Simulation summary

| formula | symmetry | method | result |
|---|---|---|---|
| Li5Co2MnO8 | C2/m | r2SCAN+U | theoretical density 4.32 g/cm^3; energy relative to competing phases 41 meV/atom |
| MoGeC₂ | R3m | PET-MAD-S 1.6 (machine-learned potential) | lowest q = 0 optical phonon frequency ν_opt (minus sign if imaginary) 128.5 cm-1 |